Calculated properties

Formula & Case & Method & Remark & E$_{bind}$ for (Hf$_\text{Si}$-v$_\text{Si}$)′′ from Hf$_\text{Si}^{×}$ + v$_\text{Si}$′′ (positive if bound) [eV] \\
\hline
β-N$_{4}$Si$_{3}$ & vacancy–hafnium defect pair (VSi–HfSi) & DFT-r2SCAN & the host may rearrange around Hf_Si–v_Si(-2); Hf_Si–v_Si can rearrange into a lower defect; v_Si can rearrange into a lower defect & 1.57 \\